Calculated properties

With r2SCAN, we obtain for trigonal Li2TiN2 (P-3m1) a volume of the unit cell (5 atoms) of 43.70 Å³. Calculations on tetragonal TiMnRh2 (P4/mmm) with PBEsol yield a unit cell volume (Z = 1) of 56.12 Å³. With PET-MAD-S 1.6 (machine-learned potential), we obtain for orthorhombic W3Mo3B2P2 (Amm2) a conventional cell volume of 255.1 Å³ and a number of atoms in the cell of 20. With MACE-MPA-0 (machine-learned potential), we obtain for cubic CaCu5 (F-43m) a unit cell volume (24 atoms) of 356.7 Å³ and a volume per atom of 14.86 Å³. Calculations on hexagonal LiErTa (P63/mmc) with PBE yield a unit cell volume (6 atoms) of 126.2 Å³ and a volume per atom of 21.04 Å³. Calculations on hexagonal Ta2NbP3 (P-62m) with PBEsol yield a unit cell volume of 105.0 Å³, a number of formula units Z of 1 and a volume per atom of 17.50 Å³. With r²SCAN+D3(BJ)-ATM, we obtain for monoclinic YAgSSe (P21) a unit cell volume of 183.2 Å³ and a number of atoms in the cell of 8. Calculations on monoclinic selenium (P21) with LDA yield a unit cell volume (4 atoms) of 97.26 Å³.